Computed values

[GGA-PBEsol] AuO2Rb5Te (P4/mmm, #123): cell volume = 297.1 Å³, number of formula units Z = 1
[BEEF-vdW] PbV5 (Cmmm, #65): cell volume = 182.2 Å³, number of atoms in the cell = 12
[r²SCAN] AlRe4Ti5 (P4/m, #83): cell volume (Z = 1) = 151.9 Å³, volume per atom = 15.19 Å³
[GGA-PBE] InAuSe (Cmme): cell volume = 415.9 Å³, number of formula units Z = 4
[r2SCAN+U] Ca2Fe4GdNaO24Ti8 (Pmm2, #25): cell volume = 426.8 Å³, number of atoms in the cell = 40
[HSE] CsF6KTe (P312, #149): cell volume = 218.9 Å³, number of atoms in the cell = 9, volume per atom = 24.32 Å³
[GGA-PBEsol] LaRhGa4Si2 (P4/mmm): cell volume (Z = 1) = 143.5 Å³
[r²SCAN] GeK2PbSnTe4 (Cm, #8): cell volume (18 atoms) = 630.2 Å³